Simulation summary

formula; space group; method; result
AlInO3; R3c, rhombohedral; DFT (PBEsol); volume of the unit cell (hexagonal axes, Z = 6) 305.6 Å³
Y4Pd3Ga; Pmm2; DFT (r2SCAN); cell volume (8 atoms) 181.5 Å³
Al4AsTe3; I4/mmm, tetragonal; HISS; "cell volume 364.6 Å³; number of formula units Z 2; volume per atom 22.79 Å³"
Ho10MnIn3; P63/mmc; DFT (PBE); "cell volume 777.0 Å³; number of atoms in the cell 28"